DFT results

According to PET-MAD-S 1.6+D3(BJ) (machine-learned potential), NaLi3ZrSe2S2 in Cmm2, #35 (remark: without LO-TO splitting) has a top optical phonon of 455 cm⁻¹. According to PBEsol, Ta5Co in C2/m, #12 has a lowest optical phonon at the zone centre (negative if imaginary) of 107.5 cm⁻¹. According to PBEsol, Fe4Co3Ni in I4/mmm, #139 has a density of states within about 0.2 eV of the Fermi level of 1.067 states/eV per atom, a spin polarisation near the Fermi level of -74.12 % and a largest spin moment on one atom of 2.682 μB. According to r²SCAN, 121Sb Mössbauer spectroscopy of Rb3KSb2O5 in Cm, #8 has a mean isomer shift against InSb of 0.61 mm/s.